Computed values

compound, space group, system, theory, result
Ti3WRu2, P4/mmm, "(110) surface, 6.5 Å film", r²SCAN, density of states within about 0.2 eV of the Fermi energy 1.157 states/eV per atom
tetragonal Pd₃Hg, "I4/mmm, No. 139", -, vdW-DF, density of states within about 0.2 eV of the Fermi energy 0.817 states/eV per atom; avg. Fermi velocity vF 2.803 10⁵ m/s
tetragonal Sc₂AsO₂, "I4/mmm, No. 139", -, LDA, density of states within about 0.2 eV of the Fermi energy 0.127 states/eV per atom
monoclinic Nb₂WMo, "C2/m, No. 12", -, LDA, density of states within about 0.2 eV of the Fermi energy 0.598 states/eV per atom; avg. Fermi velocity vF 7.496 10⁵ m/s
orthorhombic GdCoPbSi₂, "Aem2, No. 39", at 2.5 GPa, r²SCAN, density of states within about 0.2 eV of the Fermi energy 0.381 states/eV per atom; spin polarization near the Fermi level -0.18 %; maximum site-projected spin moment 6.792 Bohr magnetons
Heusler ScPd₂Sn, "Fm3̄m, No. 225", "(110)-oriented surface, 11.5 Å film", LDA, density of states within about 0.2 eV of the Fermi energy 0.487 states/eV per atom
rhombohedral BaLa₂Ir, "R3̄m, No. 166", -0.5% biaxial strain in the (0001) plane, TM, density of states within about 0.2 eV of the Fermi energy 0.954 states/eV per atom; strain energy per atom 0.429 meV/atom; average in-plane stress (tensile positive) -0.299 GPa
Re3S5Se, P3m1, -, optPBE-vdW, density of states within about 0.2 eV of the Fermi energy 1.072 states/eV per atom
tetragonal Ti₄PdAg₃, "P4/mmm, No. 123", -, MS2, density of states within about 0.2 eV of the Fermi energy 1.232 states/eV per atom
tetragonal Ca₄AgO₅, "I4/m, No. 87", -, GGA-PBEsol, density of states within about 0.2 eV of the Fermi energy 0.492 states/eV per atom
tetragonal TaGeSb, "P4/nmm, No. 129", "(100)-oriented surface, 9.3 Å film", GGA-PBEsol, density of states within about 0.2 eV of the Fermi energy 0.604 states/eV per atom
orthorhombic TiZrGe, "Ima2, No. 46", -, r²SCAN, density of states within about 0.2 eV of the Fermi energy 0.471 states/eV per atom; polarization-averaged intraband plasma energy 3.232 eV; direction-averaged ρλ 18.88 10⁻¹⁶ Ω m²